Computed values

Formula, Space group, Functional, Result
CaCoGa2, R-3m, r2SCAN, ε2 at 3 eV excluding the intraband (Drude) term 4.2; ε2 at 5 eV excluding the intraband (Drude) term 7.6
ZrRaO₃, "Pm3̄m, #221", HSE06, calculated energy gap 4.69 eV